First-principles data

NaFe₂O₄ (P1̄, No. 2) by r2SCAN+U+rVV10 → formation energy from the elements -1.56 eV/atom
Rb₂CuSb (Cmcm, No. 63) by hybrid DFT (HSE06) → formation energy from the elements -0.38 eV/atom
RbBa₃(N₃)Te₃ (P2/m, No. 10) by DFT (r2SCAN) → formation energy from the elements -1.33 eV/atom
TiRuIrAl (F-43m) by DFT (LDA) → formation energy from the elements -0.98 eV/atom